Calculations on the (011) surface of CuIn31Sn16Se16 (space group P2) with r²SCAN+rVV10 yield an E$_{surf}$ of 0.53 J m-2. Calculations on AgLa$_5$Si$_2$ (space group No. 140) with r²SCAN yield a mean Bader atomic volume of lanthanum of 28.7 Å³, a mean Bader atomic volume of silver of 37.8 Å³ and a mean Bader atomic volume of silicon of 28.9 Å³. Calculations on CuLa$_2$Ca (space group No. 99) with PET-MAD-S 1.6 (machine-learned potential) yield a volume of 30.2 Å³/atom. With r²SCAN+U shifted to the HSE06 gap, we obtain for CuFe$_2$As$_2$O$_{10}$H$_2$ (space group No. 2) a refractive index in the long-wavelength limit of 1.85, an optical permittivity ε$_{opt}$ of 3.43, a refractive index n (λ = 589 nm) of 1.89, a long-wavelength birefringence of 0.063, a Δn at 589 nm of 0.072 and an Abbe number V$_d$ of 29. Calculations on In$_3$Zn$_3$Sc$_2$ (space group No. 47) with r²SCAN yield a volume-normalized absorption cross section of a small nanosphere in water (400–700 nm) of 13 μm²/μm³ and a volume-normalized absorption cross section of a small nanosphere in water (700–1350 nm) of 5.1 μm²/μm³. Calculations on YNH$_3$Br$_3$ (space group No. 2) with r²SCAN+rVV10 yield an energy separation between the two highest valence bands of 0.01 eV. Calculations on RaPdI$_4$O$_{12}$ (space group No. 1) with r²SCAN yield an E above hull of 0.0 meV/atom, an atomization energy per atom of 3.20 eV atom⁻¹, a mass density of 5.49 g/cm3 and a formation enthalpy with spin-orbit coupling of -0.699 eV atom⁻¹. Calculations on CaAg$_4$Sb$_2$ (space group No. 166) with GGA-PBEsol (remark: without LO-TO splitting) yield a maximum zone-center phonon frequency (no LO-TO splitting) of 166 cm^-1. With PET-OMat-S (machine-learned potential), we obtain for CrYO$_3$ (space group No. 167) (remark: not the ground state) a volume of 11.4 Å³/atom. With r²SCAN+U, we obtain for MoTl$_2$Cl$_2$F$_4$ (space group No. 12) a ΔH$_f$ of -2.06 eV atom⁻¹. Calculations on KBeScF6 (space group P21/m) with r²SCAN yield a ΔH$_f$ of -3.78 eV atom⁻¹. With r²SCAN, we obtain for GaAuSc (space group No. 62) a volume-normalized absorption cross section of a small nanosphere in water (400–700 nm) of 16 μm²/μm³ and a volume-normalized absorption cross section of a small nanosphere in water (700–1350 nm) of 6.7 μm²/μm³. Calculations on AlAgP$_2$O$_7$ (space group No. 14) with r²SCAN yield an electron effective mass at 8° from the a axis of 0.49 m_0, an effective mass of electrons along the crystallographic b axis of 0.59 m_0 and an electron effective mass m$_e$* at 8° from the (001) normal of 0.63 m_0. Calculations on Ti$_2$Ba$_2$PN$_3$ (space group No. 74) with r²SCAN yield a nearest-neighbor distance averaged over P atoms of 2.364 Å. With r²SCAN, we obtain for PtHo$_3$ (space group No. 62) an average Bader charge of Ho of 0.91 e and an average Bader charge of Pt of -2.74 e. With r²SCAN+rVV10 with HSE06 band edges, we obtain for nitrogen substituting for selenium (N$_{Se}$) in BiSe$_2$ (space group No. 12) (Wyckoff 4i, x = 0.42, y = 0, z = 0.04, growth conditions giving the defect its lowest formation energy) a formation energy for E$_F$ in the middle of the band gap of 3.65 eV. With r²SCAN+U, we obtain for Mn$_3$VSb$_2$P$_6$O$_{24}$ (space group No. 146) an effective density of states at the valence band edge at room temperature of 5.2e+20 cm^-3, an E(VB) − E(VB−1) in the spin channel of the valence-band maximum of 0.00 eV and a splitting between the highest spin-up and highest spin-down valence states of 0.04 eV. With r²SCAN, we obtain for TaLi$_5$O$_5$ (space group No. 12) an energy separation between the two highest valence bands of 0.05 eV. With HSE06 with spin–orbit coupling, we obtain for electron carriers in PbTlI$_3$ (space group No. 63) a Seebeck coefficient S at room temperature and doping concentration 1e+18 cm⁻³ of -355 uV/K, a Seebeck coefficient S at room temperature and doping concentration 1e+19 cm⁻³ of -171 uV/K and a Seebeck coefficient S at room temperature and doping concentration 1e+20 cm⁻³ of -52 uV/K. With r²SCAN with HSE06 band edges, we obtain for antisite beryllium on the copper sublattice (Be$_{Cu}$) in stannite SnBeCu$_2$S$_4$ (growth conditions giving the lowest defect formation energy) a formation energy for E$_F$ in the middle of the band gap of 0.58 eV. Calculations on HfMgO$_3$ (space group No. 161) with r²SCAN with spin–orbit coupling yield an energy separation of the spin-split valence bands of 4 meV and a SOC-induced conduction-band spin splitting of 48 meV. Calculations on Be$_{0.7}$Hf$_{0.3}$O$_{1.3}$/gallium nitride with r²SCAN with hybrid band edges (remark: a learned potential made the glass) yield a hole injection barrier of 1.509 eV. With r²SCAN+rVV10+SOC, we obtain for the (001) facet of PbF$_3$ (space group No. 225) (slab thickness = 4.5 Å) an E$_{surf}$ of 0.30 J m-2. Calculations on silver substituting for hafnium (Ag$_{Hf}$) in m-HfO$_2$ with DD-RSH-CAM yield an E(2-/3-) - E$_{VBM}$ of 3.37 eV and an E$_{CBM}$ - E(2-/3-) of 3.50 eV.